Calculated properties

formula & space group & case & method & result \\
\hline
CaGaI3 & C2/m & - & PET-OMAD-S (machine-learned potential) & bulk modulus K 10 GPa \\
HgCdTe2 & R3m & (10-14) surface & r²SCAN+rVV10 & γ_surf 0.34 J m⁻² \\
CsAuPuS3 & Cmcm & - & r²SCAN+rVV10 & effective mass of holes in the c direction 0.72 m_0; effective mass of holes in the a direction 3.0 m_0 \\
Ca2Pt2Sn & Immm & - & r2SCAN meta-GGA & V_zz(Ca) -2.30 ×10²¹ V/m²; Ca quadrupolar asymmetry parameter η_Q 0.64; Ca NQCC (absolute value) 2.27 MHz; highest Ca NQR frequency 0.466 MHz; V_zz(Sn) -7.97 ×10²¹ V/m²; Sn quadrupolar asymmetry parameter η_Q 0.72 \\